Crystal, Space group, Method, Remark, Result
GeSi₅, "Pmma, no. 51", r2SCAN+rVV10, -, magnetic moment per formula unit 0.00 μB
trirutile Cr₂TeO₆, -, HSE, -, magnetic moment 0.00 μB/formula unit
infinite-layer NiLaO₂, -, MS2, in its own antiferromagnetic order, total magnetic moment 0.00 μB/formula unit
KPb₂C₂O₆F, "P6₃/mmc, no. 194", r2SCAN+rVV10, -, net moment 0.00 μB/formula unit
BaZnB2O5, C2, r²SCAN, -, magnetic moment 0.00 μB/formula unit
GaMn₂Ti, "Fm3̄m, no. 225", GGA-PBEsol, doubtful, total spin moment 2.93 μB/formula unit
ZrB₆O₉Te₂, "P321, no. 150", r2SCAN+rVV10, -, net moment 0.00 μB/formula unit
CuNbO2F2, Cmcm, r²SCAN, -, total magnetic moment 0.00 μB per formula unit
HfNiNa₂O₄, "P2/m, no. 10", r²SCAN, -, magnetic moment 0.00 μB per formula unit
SnRuSr₂O₆, "Fm3̄m, no. 225", LDA, other calculations of this phase find no net moment, magnetic moment per formula unit 1.92 μB
RhFeMnGe, "F4̄3m, no. 216", HISS, "doubtful: the run may have ended in a false, metastable or unconverged electronic or spin state; another spin order may be lower", total magnetic moment 6.70 μB per formula unit
TcW₈Al₇O₃₂, "Cm, no. 8", r2SCAN+U, the magnetic order is undecided, magnetic moment 2.00 μB/formula unit
Ta₂ThO₇, "Cmcm, no. 63", r²SCAN, -, net magnetic moment 0.00 μB/formula unit
PdCu₅V₂, "C222, no. 21", r²SCAN, not the ground state, magnetic moment per formula unit 4.42 μB
MoCoTe₄, "P3m1, no. 156", r2SCAN+rVV10, -, net moment per formula unit 0.00 μB
Be₄CuPt, "F222, no. 22", r²SCAN, -, net magnetic moment 0.00 μB per formula unit
CaPb(CN2)2, R-3m, r2SCAN+rVV10, -, net moment per formula unit 0.00 μB
Ir₃Fe, "Pm3̄m, no. 221", HSE, other calculations of this phase find no net moment, magnetic moment 3.97 μB per formula unit
Pd₅Mn, "P6̄2m, no. 189", TM, not the ground state, magnetic moment 5.26 μB/formula unit
Ni₁₆N₃, "R3̄m, no. 166", r²SCAN, -, magnetic moment 6.67 μB/formula unit
IrThP, "I4₁md, no. 109", r²SCAN, -, total magnetic moment per formula unit 0.00 μB
PbO, "P6₃/m, no. 176", r2SCAN+rVV10, -, total spin moment 0.00 μB/formula unit
VRb₂O₃, "Cmcm, no. 63", r2SCAN+U, -, magnetic moment per formula unit 0.00 μB
URb₂Se₄, "I4/mmm, no. 139", r2SCAN+rVV10, -, net magnetic moment 0.00 μB per formula unit